ordered Ta2.5Nb0.5Mo2 (P4/mmm, No. 123) by r2SCAN => electrons per atom (filled shells, Ta 5d) 3.9, band centre from the Fermi level (filled shells, Ta 5d) -1.96 eV, electrons per atom (filled shells, Nb 4d) 4.3, band centre from the Fermi level (filled shells, Nb 4d) -1.72 eV, electrons per atom (filled shells, Mo 4d) 5.3, band centre from the Fermi level (filled shells, Mo 4d) -1.96 eV
YZr3Ru4 intermetallic (R-3m, No. 166) by r2SCAN (remark: metallic, and in good metals electrons carry most of the heat) => bulk over shear modulus 2.16, longitudinal sound speed 5.55 km/s, transverse sound speed 2.97 km/s, mean sound speed 3.32 km/s, Debye temperature 378 K, minimum lattice thermal conductivity 0.94 W/(m K)
orthorhombic osmium diboride by SCAN => isotropic shear modulus 177 GPa, isotropic Young's modulus 451 GPa, isotropic Poisson's ratio 0.273, elastic constant C11 578 GPa, elastic constant C12 184 GPa, elastic constant C13 136 GPa [measured: Young's modulus = 410 GPa]
NbFeRuZn (I-4m2) by r2SCAN => nearest neighbours (Fe–Zn) 2.64 Å, nearest neighbours (Nb–Fe) 2.64 Å, nearest neighbours (Nb–Ru) 2.64 Å